MS2 run on Rh3In2S2 [R-3m] finished: volume of the conventional unit cell (hexagonal axes, 21 atoms) = 367.8 Å³
r2SCAN run on Cu2Al [P-62m] finished: volume of the conventional unit cell = 112.2 Å³, number of atoms in the cell = 9, volume per atom = 12.47 Å³
SevenNet-0 (machine-learned potential) run on Mg₂YRu₂ [I4/mmm] finished: volume of the conventional unit cell = 206.6 Å³, number of atoms in the cell = 10
PBEsol run on MgZn₅S₅Se [Cm] finished: volume of the conventional unit cell = 485.7 Å³, number of atoms in the cell = 24
PBEsol run on Y₂PtGa₂ [C2/m] finished: volume of the conventional unit cell (20 atoms) = 415.5 Å³, volume per atom = 20.78 Å³
r2SCAN run on Ba₂Fe₂OTe₂F₂ [I4/mmm] finished: volume of the conventional unit cell (Z = 2) = 384.8 Å³, volume per atom = 21.38 Å³
r2SCAN+rVV10 run on NbSbTe₄ [Cmc2₁] finished: volume of the conventional unit cell = 720.0 Å³, number of atoms in the cell = 24
PBEsol run on VCo₂Si₃ [R3m] finished: volume of the conventional unit cell (hexagonal axes, Z = 3) = 230.0 Å³
r2SCAN run on CdSiAsP [I212121] finished: volume of the conventional unit cell = 360.0 Å³, number of atoms in the cell = 16, volume per atom = 22.50 Å³
r2SCAN run on TlPbLaF₆ [P-6] finished: volume of the conventional unit cell (Z = 1) = 146.6 Å³
r2SCAN+rVV10 run on NaBiW2O8 [I-4] finished: volume of the conventional unit cell = 312.0 Å³, number of atoms in the cell = 24
PBEsol run on Sr2CuZn [R3m] finished: volume of the conventional unit cell (hexagonal axes, 12 atoms) = 376.4 Å³